CsHoZnSe3 in Cmcm / r²SCAN+rVV10 and r²SCAN / frequency of the most intense IR-active phonon: 129 cm-1 / band strength A of the most intense IR absorption: 325 km/mol / summed IR intensity ΣI_IR: 969 km/mol / max. polar LO freq.: 246 cm-1
Rb₂Cr₂O₇ in C2/c, monoclinic / DFT (r2SCAN) / frequency of the most intense IR-active phonon: 779 cm-1 / band strength A of the most intense IR absorption: 1376 km/mol / summed IR intensity ΣI_IR: 4258 km/mol / max. polar LO freq.: 1040 cm-1
Na₂PtS₂ in Cmc2₁, orthorhombic / DFT (r2SCAN) / frequency of the most intense IR-active phonon: 312 cm-1 / band strength A of the most intense IR absorption: 214 km/mol / summed IR intensity ΣI_IR: 867 km/mol / max. polar LO freq.: 357 cm-1
BaAgP in P6₃/mmc, hexagonal / r²SCAN+rVV10 and r²SCAN / frequency of the most intense IR-active phonon: 215 cm-1 / band strength A of the most intense IR absorption: 790 km/mol / summed IR intensity ΣI_IR: 1204 km/mol / max. polar LO freq.: 261 cm-1
Sr3Mn2O6 in R-3c / r²SCAN+U and HSE06 / frequency of the most intense IR-active phonon: 458 cm-1 / band strength A of the most intense IR absorption: 1348 km/mol / summed IR intensity ΣI_IR: 7901 km/mol / max. polar LO freq.: 627 cm-1
BaLaF₅ in P4/mmm, tetragonal / DFT (r2SCAN) / frequency of the most intense IR-active phonon: 175 cm-1 / band strength A of the most intense IR absorption: 623 km/mol / summed IR intensity ΣI_IR: 1978 km/mol / max. polar LO freq.: 425 cm-1
K₂GeAs₂ in Ibam, orthorhombic / r²SCAN+rVV10 and r²SCAN / frequency of the most intense IR-active phonon: 223 cm-1 / band strength A of the most intense IR absorption: 484 km/mol / summed IR intensity ΣI_IR: 851 km/mol / max. polar LO freq.: 274 cm-1
BaAg2NiF6 in P21/c / r²SCAN+U and HSE06 / frequency of the most intense IR-active phonon: 372 cm-1 / band strength A of the most intense IR absorption: 308 km/mol / summed IR intensity ΣI_IR: 1985 km/mol / max. polar LO freq.: 461 cm-1
C₃H₅CdNO₂S in P2₁2₁2₁, orthorhombic / r²SCAN+rVV10 and r²SCAN / frequency of the most intense IR-active phonon: 1571 cm-1 / band strength A of the most intense IR absorption: 644 km/mol / summed IR intensity ΣI_IR: 3606 km/mol / max. polar LO freq.: 3510 cm-1
Y₄Ti₃O₁₂ in P1̄, triclinic / DFT (r2SCAN) / frequency of the most intense IR-active phonon: 542 cm-1 / band strength A of the most intense IR absorption: 1449 km/mol / summed IR intensity ΣI_IR: 21680 km/mol / max. polar LO freq.: 836 cm-1
CuMoO4 in Cmcm / r²SCAN and HSE06 / frequency of the most intense IR-active phonon: 671 cm-1 / band strength A of the most intense IR absorption: 1762 km/mol / summed IR intensity ΣI_IR: 3862 km/mol / max. polar LO freq.: 999 cm-1
BaTeSe₃ in Pnma, orthorhombic / r²SCAN+rVV10 and r²SCAN / frequency of the most intense IR-active phonon: 125 cm-1 / band strength A of the most intense IR absorption: 280 km/mol / summed IR intensity ΣI_IR: 872 km/mol / max. polar LO freq.: 238 cm-1